Q: What does r2SCAN+U give for Ba2La3Cu2CmO10 in Amm2?
A: The zz component of the Ba electric-field-gradient tensor in its principal axis system is -6.63 ×10²¹ V/m², the asymmetry parameter of the electric field gradient at Ba is 0.29, the magnitude of the Ba quadrupole coupling constant is 37.8 MHz and the position of the highest-frequency peak in the barium NQR spectrum is 19.2 MHz.

Task: estimate the r2SCAN meta-GGA result for Fe6GaAl5 in Cmmm, no. 65.
Answer: crystallographic density D_x 5.84 g/cm³, formation energy ΔE_cp relative to the most competing phases -4 meV per atom, cohesive energy per atom 4.30 eV per atom and electronic density of states at the Fermi level N(E_F) 0.22 per eV per atom

Q: What does r2SCAN with HSE06 band edges give for a chlorine substitutional on oxygen (Cl_O) in orthorhombic As2O5 (Wyckoff site 4a, x = 0.21, y = 0.22, z = 0.25)?
A: The N_unpaired (q = +1) is 0.00, the N_unpaired (q = 0) is 1 and the N_unpaired (q = -1) is 0.00.

Q: What does MACE-MPA-0 (machine-learned potential) give for BaSr3ZnAu in Pmm2, no. 25?
A: The volume is 40.3 A^3/atom.

Task: estimate the DFT-LDA result for Sn4S7O in P1, no. 1 (remark: doubtful: it includes the strain energy of another functional's geometry).
Answer: ΔH_f -0.49 eV per atom

Task: estimate the r2SCAN meta-GGA result for Y2RuZn16 in R3m.
Answer: K_0 99 GPa

Task: estimate the r2SCAN+U+rVV10 result for Ag2CoBr4 in I-42m, no. 121.
Answer: ΔE_hull 63 meV per atom and crystallographic density D_x 5.24 g/cm³

Q: What does DFT (PBEsol) give for a lanthanum substitutional on barium (La_Ba) in BaMg2Si2 in I4/mmm, no. 139 (1 in every 5 substituted)?
A: The energy of substitution is -0.20 eV.

Task: estimate the r2SCAN meta-GGA result for Mo3La deposited on a-Al2O3 (remark: a learned potential made the glass; this method failed a lab check: effective work function on HfO₂).
Answer: effective gate work function φ_m,eff 3.354 eV

Task: estimate the r2SCAN + spin-orbit coupling result for VRuP2 in Pmc21.
Answer: orbital moment μ_L of V for spins parallel to the a axis -0.004 μB

Task: estimate the r2SCAN meta-GGA result for SrAg2InSn in Imm2.
Answer: shear modulus 16.5 GPa, modulus of elasticity in tension 44.8 GPa, Poisson's ratio 0.36, crystallographic density D_x 6.96 g/cm³, hydrostatic bulk modulus 53.0 GPa and elastic anisotropy index Aᵁ 0.63

Q: What does r2SCAN meta-GGA give for Y10Sn4C3 in I4/mmm, no. 139?
A: The crystallographic density D_x is 5.58 g/cm³, the formation energy ΔE_cp relative to the most competing phases is 0 meV per atom, the cohesive energy per atom is 5.34 eV per atom and the electronic density of states at the Fermi level N(E_F) is 0.37 per eV per atom.